First-principles data

[r2SCAN] BaYSi4N7 (space group P6_3mc) (remark: without LO-TO splitting): top zone-centre optical mode = 1045 1/cm
[r2SCAN] ZrIr2Ga (space group I4/mmm), cell parameters taken from TiIr2Ga (remark: without LO-TO splitting): top zone-centre optical mode = 276 1/cm